Computed values

Within r2SCAN, quasi-harmonic to first order, ordered GaAs0.25P0.75 [P-43m, cubic] is found to have a mean linear thermal expansion at 300 K by r2SCAN of 5.6 10⁻⁶/K, a mean linear thermal expansion from 300 to 1000 K by r2SCAN of 6.4 10⁻⁶/K, a mean Grüneisen parameter at 300 K by r2SCAN of 0.79 and a thermal pressure coefficient at 300 K by r2SCAN of 1.39 MPa/K.